DFT results

- C2 Ge2 Pb1 Si3 (P3m1): rev-vdW-DF2 cell volume V (16 atoms) 263.6 Å³, volume per atom 16.47 Å³
- Th3N4 (I-43d): r²SCAN conventional cell volume 445.8 Å³, number of formula units Z 4
- sodium diselenide (P63/mmc): HSE06 unit cell volume (8 atoms) 205.3 Å³
- Au4 Ge1 P4 Pb1 (Amm2): PET-OMat-S (machine-learned potential) conventional cell volume 419.0 Å³, number of atoms in the cell 20
- α-Ti (P63/mmc): EAM (force field) unit-cell volume (2 atoms) 35.74 Å³, volume per atom 17.87 Å³
- calcium beryllium nitride Ca2BeN2 (Ibam): r2SCAN+rVV10 unit-cell volume (20 atoms) 242.0 Å³
- AgHF2 (P63/mmc): r²SCAN conventional cell volume 111.8 Å³, number of formula units Z 2, volume per atom 13.98 Å³
- Cd2 Hg1 S1 Te4 Zn2 (P1): PET-OMat-S (machine-learned potential) cell volume V 312.6 Å³, number of formula units Z 1, volume per atom 31.26 Å³